Calculated properties

## Ga21In15N36:Ca (thickness 800 nm, background doping 4e16 cm⁻³)
VASP (PBE+U) results
level above the valence edge: 0.4558 eV
log10 of the dark current: -25.6 A/cm²

## C point defect in the Al12Ga24N36 host
HSE06 with charge correction, and PBE+U band edges corrected to HSE06 results
level above the valence edge: 1.215 eV

## P in AlN
VASP (HSE06 on PBE+U geometries) results
level above the valence edge: 0.9245 eV
log10 of the hole capture coefficient: -8.08 cm³/s
radiative electron capture coefficient: 5.22 10⁻¹³ cm³/s

## C point defect in the GaN host
VASP (PBE) results
level above the valence edge: 0.4524 eV
barrier to hole capture: 0.0951 eV
log10 of the hole capture coefficient: -5.49 cm³/s
DLTS peak temperature: 198 K

## Hg point defect in the Al9Ga27N36 host
VASP (PBE) results
level above the valence edge: 0.6501 eV
barrier to hole capture: 0.472 eV
DLTS peak temperature: 368 K
luminescence energy: 3.02 eV